Simulation summary

Task: estimate the r2SCAN result for Br4 Cd1 Na2 in Cmmm.
Answer: conventional cell volume (Z = 2) 406.9 Å³

Task: estimate the r2SCAN result for Pd7AlGe2 in I4/mmm.
Answer: unit-cell volume 312.0 Å³, number of atoms in the cell 20 and volume per atom 15.60 Å³

Q: What does PBEsol give for SnP2 in Pa-3?
A: The cell volume (12 atoms) is 249.1 Å³.

Q: What does MACE-MPA-0 (machine-learned potential) give for Ag1 Pt2 Si1 in C2/m?
A: The unit cell volume is 255.8 Å³ and the number of atoms in the cell is 16.

Task: estimate the r2SCAN+rVV10 result for Nb1 S3 Se1 Ti1 in Cm.
Answer: unit-cell volume 240.5 Å³ and number of atoms in the cell 12

Q: What does PBEsol give for Ag1 Nb5 in P2/m?
A: The volume of the conventional unit cell is 103.8 Å³ and the number of atoms in the cell is 6.

Q: What does PBEsol give for O1 Sb2 Sr5 Te1 in P4/mmm?
A: The conventional cell volume is 283.5 Å³ and the number of atoms in the cell is 9.

Task: estimate the PET-OMAD-S (machine-learned potential) result for Pb2 Sr1 Te3 in P-3m1.
Answer: volume of the conventional unit cell (Z = 1) 207.2 Å³

Q: What does SCAN+rVV10 give for Al3 As1 Bi3 Ga1 in P3m1?
A: The volume of the conventional unit cell (Z = 1) is 234.8 Å³ and the volume per atom is 29.35 Å³.

Task: estimate the r2SCAN result for Ag18 F36 Gd1 Rh5 in P-1.
Answer: conventional cell volume 841.8 Å³, number of atoms in the cell 60 and volume per atom 14.03 Å³

Task: estimate the SevenNet-l3i5+D3(BJ) (machine-learned potential) result for Sc7InN8 in I4/mmm.
Answer: unit-cell volume (32 atoms) 365.5 Å³

Task: estimate the PET-MAD-S 1.6 (machine-learned potential) result for Cd3 Hg1 Se2 Te2 in P3m1.
Answer: unit cell volume 257.4 Å³ and number of formula units Z 1